Computed values

Calculations on FeAl₂SnO₆ [P1, no. 1] with r²SCAN+U yield an effective mass of electrons of 0.40 m_e.
Calculations on YbH₂ (ytterbium dihydride) [Pnma, no. 62] with r2SCAN meta-GGA yield an electron effective mass mn* (density of states) of 2.1 m_e, an effective density of states at the conduction band edge at 300 K of 7.5e+19 per cm³, an energy separation to the next conduction band of 0.00 eV, a hole eff. mass of 31 m_e and an energy separation ΔE to the next valence band of 0.00 eV.
With r2SCAN meta-GGA, we obtain for the (114) face of Mn₃Al₅ [I4/mmm, no. 139] an electron work function of 4.46 eV.
Calculations on a silver interstitial defect in amorphous W₂₅O₇₅ (arithmetic mean over sites) with HSE06 hybrid DFT (remark: this method failed its lab check; a learned potential made the glass; the carrier often lies away from the defect) yield a trap level Et − Ev (3+/+) of 1.26 eV and a trap depth Ec − Et (3+/+) of 2.50 eV.
With r²SCAN+rVV10, we obtain for Na₂Sn₂S₃ [Cm, no. 8] an exfoliation energy per unit area of 30.9 meV/Å², an energy per atom required to isolate a layer from the bulk of 89 meV per atom, an interlayer binding energy without relaxation of the isolated layer of 38.4 meV/Å², a work function difference ΔΦ between the two faces of the monolayer of 1.30 eV and a monolayer thickness between outermost atomic centers of 6.43 Å.
With DFT (PBEsol), we obtain for Y6CoBiSb [P-6] (+3% biaxial strain in the (10-10) plane) a strain-induced change in total energy of 14.07 meV per atom and a mean biaxial stress (tension positive) of 2.773 GPa.
Calculations on V₃OF₁₁ [P1, no. 1] with r²SCAN+U+rVV10 yield a Curie–Weiss temperature of -14 K and an energy width of the spin-wave spectrum of 15 meV.
With r2SCAN meta-GGA, we obtain for CoNiAs [F-43m, no. 216] an a-axis length of 5.370 Å, a ρ of 8.261 g/cm^3 and a mean distance to the closest neighbouring atom of 2.325 Å.
With r2SCAN meta-GGA, we obtain for K₃Ir₂H₉ [P6₃/mmc, no. 194] a K 3p orbital occupancy per atom of 6.0, a DOS-weighted average of E − E_VBM over occupied K 3p states of -12.97 eV, an Ir 5d orbital occupancy per atom of 8.1, a DOS-weighted average of E − E_VBM over occupied Ir 5d states of -1.75 eV, a H 1s orbital occupancy per atom of 1.2 and a DOS-weighted average of E − E_VBM over occupied H 1s states of -3.20 eV.
Calculations on AgCu₃F₇ [P-1, no. 2] with r2SCAN meta-GGA yield an energy above the convex hull of 77 meV per atom, a cohesive energy (E_coh) of 3.52 eV atom⁻¹ and a ρ of 5.14 g/cm^3.
Calculations on NiCu₃Al₆ [P3m1, no. 156] with r2SCAN meta-GGA yield an imaginary part of the dielectric constant due to interband transitions at 3 eV of 25 and an imaginary part of the dielectric constant due to interband transitions at 5 eV of 6.5.
Calculations on substitutional tungsten on the niobium site in CuNb₁₃O₃₃ [C2/m, no. 12] (Wyckoff position 4i (0.07, 0, 0.73)) with HSE06 hybrid DFT (remark: By its imaginary polar vibration the perfect crystal would distort at 0 K, and these numbers are for the undistorted form) yield a trap level Et − Ev (+/0) of 1.97 eV and a trap depth Ec − Et (+/0) of 0.00 eV.
With r²SCAN+rVV10, we obtain for Pm-3m HoRh(110) on Cmcm ZrTe5(010) a work of separation per unit area of 1.45 J/m2, a shortest distance across the interface of 2.52 Å and a CPD of -0.79 eV.
Calculations on ZrAuIn [F-43m, no. 216] with r2SCAN meta-GGA yield a max. longitudinal piezo coefficient e of 0.29 C m⁻², a longitudinal d_max of 2.2 pC/N, a largest shear piezoelectric modulus d of 3.9 pC/N, an absolute value of the hydrostatic piezoelectric modulus dh of 0.0 pC/N, a longitudinal g_max of 10.7 mV m/N and a highest electromechanical coupling constant K² (thickness mode) of 0.2 %.
Calculations on K₂SrI₂Cl₂ [I4/mmm, no. 139] with r²SCAN+rVV10 yield a computed Eg^dir (with SOC) of 4.01 eV.
Calculations on Au(111) on Sn-terminated SrSnO₃(010) (orthorhombic perovskite structure) with r²SCAN+rVV10 yield a vertical distance across the interface of 2.27 Å.
With HSE06 hybrid DFT, we obtain for substitutional fluorine on the selenium site in ordered ZnSe₀.₇₅S₀.₂₅ [P-43m, no. 215] a trap level Et − Ev (+/−) of 2.14 eV and a trap depth Ec − Et (+/−) of 0.44 eV.
Calculations on Bi₃SbS₄Br₄ [P1, no. 1] (+2.4% (100) biaxial strain) with rVV10 yield a lowest zone-center optical phonon frequency (negative if imaginary) of 30.31 cm^-1.
In the lab, Nb2O5 (phase not stated) shows a density of 4.55 g/cm³. With r2SCAN meta-GGA, we obtain for Nb₂O₅ (niobium(V) oxide) [Pmma, no. 51] an a-axis length of 7.365 Å, a lattice parameter b of 3.838 Å, a c-axis lattice parameter of 6.182 Å, a ρ of 5.051 g/cm^3, a mean distance to the closest neighbouring atom of 1.929 Å and a shortest O–neighbor distance in the first coordination shell of 1.913 Å.
Calculations on BaMg₂Pd [Cmcm, no. 63] with HSE06 hybrid DFT yield a computed electronic band gap of 0.00 eV.
Calculations on NdP₅O₁₄ (neodymium pentaphosphate) [P2₁/c, no. 14] with r2SCAN meta-GGA yield an energy separation ΔE to the next valence band of 0.00 eV.
Calculations on Cu₆IrO₈Cl [Fm-3m, no. 225] with HSE06 hybrid DFT yield a computed electronic band gap of 2.46 eV.
With r2SCAN meta-GGA, we obtain for ScCo2Si2 [I4/mmm] a Sc 3d contribution to N(EF) in states per eV per Sc atom of 0.60, a Co 3d contribution to N(EF) in states per eV per Co atom of 0.48 and a Si 3p contribution to N(EF) in states per eV per Si atom of 0.16.
With r²SCAN+U, we obtain for spinel CoCr2O4 [Fd-3m] a second-order elastic constant C11 of 277 GPa, a second-order elastic constant C12 of 159 GPa and a second-order elastic constant C44 of 103 GPa.